Simulation summary

Formula	Symmetry	Functional	Bulk modulus [GPa]	observed
Cs2LiAlAsP	C2/m	r2SCAN+rVV10	25	-
MgFe2Cr3O8	R3m	r2SCAN+U	186	-
alpha-divanadium pentoxide	Pmmn	r2SCAN+rVV10	79	bulk modulus 50 GPa
C3 Si2 Sn5	Cm	PET-MAD-S 1.6 (machine-learned potential)	79	-
Ba2MgSb2	Ibam	r2SCAN+rVV10	35	-
Al2Mo4W	R3m	PET-OMat-S (machine-learned potential)	193	-
Sr2Ir4GaSn3 intermetallic	P-4m2	r2SCAN meta-GGA	117	-
ordered Hf0.25Zr0.75C	Pm-3m	DFT (PBEsol)	240	-
calcium indium nitride (Ca3InN3)	P63/m	r2SCAN meta-GGA	80	-
lithium hexathiohypodiphosphate (Li4P2S6)	P-3m1	r2SCAN meta-GGA	38	-
Mn2SiO4	Pnma	rVV10, Reuss's bound, as under hydrostatic pressure	68	bulk modulus 128.8 GPa (olivine, single crystal, 298 K, adiabatic, Hill average of single-crystal constants, resonance)
PtAl4 intermetallic	R-3m	DFT (PBEsol)	108	-
HgIn4As4Se	R3m	r2SCAN+rVV10	58	-
barium scandium bismuth oxide (Ba3ScBi2O9)	P-3m1	MACE-MPA-0 (machine-learned potential)	114	-
ordered In0.75Al0.25Sb	P-43m	r2SCAN+rVV10	49	-
C2 Si1 Sn1 Ti4	P-6m2	DFT (PBEsol)	162	-